Computed values

When orthorhombic LuY3Cu4Mg12S20 in #25 (ion: Mn2+) is calculated with r²SCAN+U, scaled to measurement, the photoluminescence (PL) emission energy of divalent manganese from r2SCAN with a Hubbard U correction is 1.72 eV.
We ran r²SCAN with HSE06 band edges on a vacant O site (Va_O) in orthorhombic aluminium tetraoxycarbide (Al4CO4) in #36 (site 4a at 0 0.2 0.84) and found that its luminescence band width at 300 K for capture of an electron by the defect with charge +1 is 0.69 eV.
We ran DFT (r2SCAN) on the C–Si antisite pair in hexagonal carborundum (SiC) in #186 (charge: 0) and found that its formation energy of a pair of neighbouring anti-site defects is 6.02 eV.
When orthorhombic YNb2Ru5B2 in #65 is calculated with DFT (r2SCAN), the n(Y 4d) per atom summed over filled states is 2.1, the normalized first moment of the occupied Y 4d projected density of states about EF is -2.46 eV, the n(Nb 4d) per atom summed over filled states is 3.9, the normalized first moment of the occupied Nb 4d projected density of states about EF is -2.85 eV, the n(Ru 4d) per atom summed over filled states is 7.2 and the normalized first moment of the occupied Ru 4d projected density of states about EF is -2.71 eV.
We ran r²SCAN+rVV10 on La3PS6 in Cmc21 and found that its Pugh's ductility index (B/G) is 2.71, its speed of sound (longitudinal) is 4.24 km/s, its transverse elastic wave velocity vt is 2.11 km/s, its average speed of sound is 2.37 km/s, its Debye characteristic temperature is 235 K and its κL,min is 0.52 W m-1 K-1.
We ran hybrid DFT (HSE06) on tetragonal Ca2Al(SO4)2ClF2·4H2O in #87 and found that its electronic dielectric constant is 2.30, its refractive index is 1.52, its linear birefringence is 0.056, its optical reflectivity at photon energies below Eg is 0.042 and its clamped-ion polarisability is 22.4 Å³ per formula unit.
Experiment gives GaSe (phase not stated) an electronic permittivity of 7 (single crystal, optical dielectric constant). When δ-gallium monoselenide is calculated with DFT (r2SCAN), the r2SCAN electronic dielectric constant is 6.82.
We ran r²SCAN+rVV10 on monoclinic AgAlCl5 in #15 (at 300 K) and found that its phonon thermal conductivity along the a axis is 0.43 W m-1 K-1, its lattice contribution to the b-axis thermal conductivity is 0.45 W m-1 K-1 and its κL along c is 0.84 W m-1 K-1.
We ran DFT (r2SCAN) on Mg2Cd2Zn2Te5S in C2 and found that its lowest Γ-point phonon frequency excluding acoustic modes (imaginary reported as negative) is 38.13 cm-1, its orientationally averaged electronic relative permittivity εr,∞ is 6.466 and its directionally averaged long-wavelength refractive index is 2.543.
When a K dopant on a Ba site (K_Ba) in orthorhombic barium metaniobate (BaNb2O6) in #55 (in the growth that favours it most) is calculated with r²SCAN with HSE06 band edges, the E_f(q = -1, EF = E_VBM) is 2.22 eV.
When orthorhombic La3CoSn7 in #38 is calculated with DFT (r2SCAN), the R(450 nm) is 55 %, the R(550 nm) is 56 %, the R(633 nm) is 59 % and the R(650 nm) is 59 %.
We ran DFT (r2SCAN) on tetragonal La2MgRh4Ga3 in #115 and found that its n(Ga 4s) per atom summed over filled states is 1.2, its normalized first moment of the occupied Ga 4s projected density of states about EF is -6.86 eV, its n(Ga 4p) per atom summed over filled states is 2.1 and its normalized first moment of the occupied Ga 4p projected density of states about EF is -2.81 eV.